crystal & symmetry & system & theory & result \\
\hline
AuO & P2$_{1}$/c & - & r²SCAN & mean energy of the longitudinal polar phonons 55 meV \\
In$_{7}$PAs$_{4}$Sb$_{2}$ & R3m & - & HSE06 & atomic volume 30 Å³ per atom \\
Al$_{2}$Zn$_{4}$Ba$_{2}$SiGe & Amm2 & -0.75% uniaxial strain along [001] & PBEsol & atomic volume 21 Å³ per atom \\
BaSbO$_{2}$Cl & Cmcm & - & r²SCAN & number of 5p electrons per barium atom in filled states 5.9; centre of gravity of the occupied Ba 5p states with respect to the top of the valence band -11.48 eV; number of 5s electrons per antimony atom in filled states 1.5; centre of gravity of the occupied Sb 5s states with respect to the top of the valence band -6.48 eV; number of 5p electrons per antimony atom in filled states 1.6; centre of gravity of the occupied Sb 5p states with respect to the top of the valence band -3.47 eV \\
GaPOTeSe$_{2}$ & P1 & - & HSE06 & polycrystalline transverse sound velocity 1.908 km/s; Debye temperature (elastic) 210.4 K \\
Fe$_{2}$NiO$_{4}$ & Imma & - & r²SCAN & atomic volume 10 Å³ per atom \\
Sn$_{3}$InAu$_{4}$La$_{2}$ & P$\bar{4}$m2 & - & r²SCAN & La 5d projected DOS at the Fermi level (states/eV per La atom) 0.57; La 4f projected DOS at the Fermi level (states/eV per La atom) 0.12; Au 5d projected DOS at the Fermi level (states/eV per Au atom) 0.080; In 5s projected DOS at the Fermi level (states/eV per In atom) 0.079; In 5p projected DOS at the Fermi level (states/eV per In atom) 0.28; Sn 5s projected DOS at the Fermi level (states/eV per Sn atom) 0.038 \\
Au$_{2}$SrF$_{8}$ & I422 & - & HSE06 & theoretical min. direct gap 4.40 eV; theoretical E$_{gap}$ with SO coupling 4.32 eV; theoretical smallest direct gap including spin–orbit coupling (SOC) 4.34 eV \\
BaSiH$_{6}$ & R$\bar{3}$m & - & r²SCAN & n-type DOS effective mass 0.48 m_e; CB effective density of states at room temperature 8.3e+18 per cm³; energy of the next conduction band above the lowest one 0.86 eV; hole eff. mass 1.0 m_e; hole DOS effective mass 3.6 m_e; effective density of states at the valence band edge at room temperature 1.7e+20 per cm³ \\
MoCrGaTe$_{4}$ & P4/nmm & - & r²SCAN+rVV10 & ρ 6.08 g cm⁻³; energy relative to competing phases 326 meV atom⁻¹; cohesive energy 3.32 eV/atom; DOS(E$_{F}$) 0.46 per eV per atom \\
YbNi2H6 & P6/mmm & - & r²SCAN & reflectivity at 450 nm 27 %; reflectivity at 550 nm 19 %; reflectivity at 633 nm 20 %; reflectivity at 650 nm 21 % \\
PtZr$_{4}$Si & P4/mcc & - & PBEsol & elastic constant C$_{33}$ 232.1 GPa; elastic constant C$_{44}$ 52.93 GPa; ν$_{H}$ 0.342; longitudinal sound speed in the polycrystalline material 4.977 km/s; polycrystalline transverse sound velocity 2.442 km/s; Debye temperature (elastic) 304.0 K \\
Zr4Ge3Si5 & Amm2 & - & r²SCAN & ΔH$_{f}$ -0.6 eV/atom \\
RhIr2 & P-3m1 & - & r²SCAN & density of states at the Fermi level 0.92 per eV per atom \\
Sr3Rh4Sb4 & I-43m & - & r²SCAN & zz component of the Sb electric-field-gradient tensor in its principal axis system -15.1 ×10²¹ V/m²; asymmetry parameter η of the Sb EFG tensor 0.00; magnitude of C$_{Q}$(Sb) 198 MHz; frequency of the uppermost Sb NQR line 59.4 MHz \\
RuTa$_{4}$ & I4/m & - & r²SCAN & interband contribution to ε$_{2}$ at 0.5 eV 100; interband contribution to ε$_{2}$ at 0.75 eV 63; interband contribution to ε$_{2}$ at 1 eV 47; interband contribution to ε$_{2}$ at 1.25 eV 37; interband contribution to ε$_{2}$ at 1.5 eV 31; interband contribution to ε$_{2}$ at 2 eV 24 \\